First-principles data

Q: What does r2SCAN meta-GGA give for Hg2IrF8 in C2/m?
A: The electron density-of-states effective mass is 9.3 m₀, the effective density of states in the conduction band at room temperature is 7.1e+20 cm^-3, the energy separation to the next conduction band of the same spin is 0.46 eV, the separation between the spin-up and spin-down conduction band minima is 0.43 eV, the valence-band hole effective mass is 12 m₀ and the density-of-states mass m_d* for holes is 8.3 m₀.

Task: estimate the r2SCAN meta-GGA result for Pr(SO4)Cl in P21/c.
Answer: electron density-of-states effective mass 1.5 m₀, effective density of states in the conduction band at room temperature 4.5e+19 cm^-3, gap to the next-higher conduction band 0.51 eV, valence-band hole effective mass 2.3 m₀, density-of-states mass m_d* for holes 3.5 m₀ and hole effective density of states (Nv) at room temperature 1.6e+20 cm^-3

Task: estimate the r2SCAN+rVV10 result for monoclinic Rb3La2AcSe6 in C2/m, no. 12.
Answer: electron density-of-states effective mass 1.4 m₀, effective density of states in the conduction band at room temperature 4.2e+19 cm^-3, gap to the next-higher conduction band 0.21 eV, valence-band hole effective mass 1.3 m₀, density-of-states mass m_d* for holes 2.3 m₀ and hole effective density of states (Nv) at room temperature 8.7e+19 cm^-3

Q: What does r2SCAN+rVV10 give for cubic Na6SrCl8 in Fm-3m, no. 225?
A: The electron density-of-states effective mass is 0.41 m₀, the effective density of states in the conduction band at room temperature is 6.6e+18 cm^-3, the gap to the next-higher conduction band is 1.17 eV, the valence-band hole effective mass is 3.6 m₀, the density-of-states mass m_d* for holes is 8.9 m₀ and the hole effective density of states (Nv) at room temperature is 6.7e+20 cm^-3.